Computed values

| formula | symmetry | case | theory | remark | result |
|---|---|---|---|---|---|
| Ga₅AgBa₇Se₁₅ | P31c | - | r2SCAN+rVV10 | - | mean Bader charge (Ag) 0.27 e; mean Bader charge (Ba) 1.48 e; mean Bader charge (Ga) 1.04 e; mean Bader charge (Se) -1.05 e |
| AgTeSe₃ | C2/m | positive charge carriers (holes) | r2SCAN+SOC | The undoped crystal's own electrons and holes change the coefficient by 10 μV/K or more up to 10²⁰ per cm³ at 300 K, up to 10²⁰ at 600 K and up to 10²¹ at 900 K, and the second set's often at heavier doping and lower temperature too. Those values, of which some even have their sign reversed, hang on the overlap, and on giving electrons and holes the same relaxation time. r2SCAN can close a real gap. HSE06 gives these bands a gap of 0.16 eV | highest power factor over relaxation time (300 K) 5.4 ×10¹⁰ W/(m K² s); highest power factor over relaxation time (600 K) 6.9 ×10¹⁰ W/(m K² s); highest power factor over relaxation time (900 K) 5.7 ×10¹⁰ W/(m K² s) |
| SnInCu | P6₃mc | keeping the AuInSn lattice | HISS | - | density of states within about 0.2 eV of the Fermi level 0.398 states/eV per atom |
| CuLiTe | I4̄c2 | - | r2SCAN meta-GGA | - | net moment 0.00 μB per atom |